Calculated properties

[r2SCAN+U] VF3 [P21/c, no. 14]: Nv at 300 K = 4.3e+20 per cm³, E(VB) − E(VB−1) in the spin channel of the valence-band maximum = 0.00 eV
[r2SCAN+rVV10] Cs2KNbBr6 [C2/m, no. 12]: Nv at 300 K = 2.4e+20 per cm³, E(VB) − E(VB−1) in the spin channel of the valence-band maximum = 0.04 eV, absolute energy difference between the majority- and minority-spin VBMs = 2.29 eV
[DFT-r2SCAN] breathing pyrochlore LiInCr4S8: Nv at 300 K = 9.2e+20 per cm³, E(VB) − E(VB−1) in the spin channel of the valence-band maximum = 0.00 eV, absolute energy difference between the majority- and minority-spin VBMs = 0.28 eV
[r2SCAN+U] Na2CuNiF7 [Imma, no. 74]: Nv at 300 K = 2.9e+19 per cm³, E(VB) − E(VB−1) in the spin channel of the valence-band maximum = 0.29 eV, absolute energy difference between the majority- and minority-spin VBMs = 0.33 eV